SrCu₃InS₄ (Ama2, No. 40); PBEsol; unit-cell volume (Z = 4) 705.1 Å³
In₃Al₂P₃Sb₂ (Imm2, No. 44); MACE-MPA-0 (machine-learned potential); unit cell volume 549.3 Å³; number of formula units Z 2
WAl4 (Cm); revPBE+D3; volume of the unit cell 460.8 Å³; number of formula units Z 6; volume per atom 15.36 Å³
Ba2TaSnO6 (Fm-3m); WC; volume of the conventional unit cell (40 atoms) 594.1 Å³; volume per atom 14.85 Å³
Pd13Ge2 (P-1); r2SCAN; unit cell volume (Z = 1) 224.1 Å³; volume per atom 14.94 Å³
fluorite-type strontium dichloride; PET-OMAD-S (machine-learned potential); volume of the conventional unit cell (Z = 4) 329.6 Å³; volume per atom 27.47 Å³
C40 chromium disilicide; r2SCAN; unit-cell volume 104.3 Å³; number of atoms in the cell 9
Ca₄Mg₃Al₅ (P6₃/mmc, No. 194); r²SCAN+rVV10; unit cell volume 560.6 Å³; number of formula units Z 2; volume per atom 23.36 Å³
LaRhSe (P2₁3, No. 198); r²SCAN+rVV10; unit cell volume (Z = 4) 272.3 Å³
C₁₆H₁₄IN₃O₂ (P1, No. 1); rVV10 (remark: doubtful: the cell isn't fully relaxed); unit cell volume (Z = 1) 372.7 Å³
vanadium(III) oxyfluoride (Pnma, No. 62); PBEsol; unit cell volume (Z = 4) 115.8 Å³
Sr₃CaGe₂S₈ (C2, No. 5); PBEsol; unit cell volume (28 atoms) 741.3 Å³
Na₂HgZrO₄ (P2/c, No. 13); HSE06; unit cell volume (Z = 2) 213.3 Å³; volume per atom 13.33 Å³
Al₂PAs (Cm, No. 8); GFN1-xTB (tight binding); cell volume 515.3 Å³; number of formula units Z 6
Au₅Sn₇ (C2/m, No. 12); r²SCAN+rVV10; unit cell volume 571.4 Å³; number of atoms in the cell 24
GeSiO₄ (P321, No. 150); r2SCAN; cell volume 200.6 Å³; number of formula units Z 2
alpha-plumbous oxide (P4/nmm, No. 129); r²SCAN+rVV10; cell volume V 79.49 Å³; number of atoms in the cell 4
ZrTaSi (I4/mmm); PBEsol; unit-cell volume (12 atoms) 212.8 Å³
Ti₃CN₂ (Immm, No. 71); GFN1-xTB (tight binding); conventional cell volume 113.0 Å³; number of atoms in the cell 12
MgInBi2 (P4/mmm); r²SCAN+rVV10; volume of the conventional unit cell (4 atoms) 111.4 Å³; volume per atom 27.84 Å³
diantimony tritelluride (Pmma, No. 51); r²SCAN+rVV10; volume of the unit cell (20 atoms) 669.6 Å³
Co₇Ni₃ (Amm2, No. 38); r2SCAN; unit-cell volume (20 atoms) 213.8 Å³
KRbNa₂ZrS₃Se (Cm, No. 8); vdW-DF3-opt1 (remark: doubtful: the cells may differ in a second way, such as a distortion that only some of them made, so their differences needn't come from the stated change); unit cell volume (18 atoms) 618.3 Å³
NaMoO₂ (R3̄m, No. 166); PBEsol; unit cell volume (hexagonal axes, Z = 3) 122.7 Å³; volume per atom 10.23 Å³
Ca₃GeO (Imma, No. 74); PBEsol; unit cell volume 408.0 Å³; number of atoms in the cell 20
V₂Be (I4/mcm, No. 140); r2SCAN; unit cell volume 142.3 Å³; number of formula units Z 4
HfNbIr₆ (Fm3̄m, No. 225); SevenNet-0 (machine-learned potential); unit-cell volume 490.6 Å³; number of atoms in the cell 32; volume per atom 15.33 Å³
SrMgSi (F4̄3m, No. 216); PET-OMat-S (machine-learned potential); cell volume (12 atoms) 345.5 Å³
Ti3Si (P42/n); PBEsol; unit cell volume (32 atoms) 506.9 Å³; volume per atom 15.84 Å³
InAlS₃ (R3c, No. 161); r2SCAN; volume of the conventional unit cell (hexagonal axes) 584.9 Å³; number of formula units Z 6
CsAuICl (Cm, No. 8); PBEsol; unit cell volume 437.4 Å³; number of formula units Z 2
MoSiC₂ (R3m, No. 160); PBE; volume of the conventional unit cell (hexagonal axes, Z = 3) 140.8 Å³; volume per atom 11.73 Å³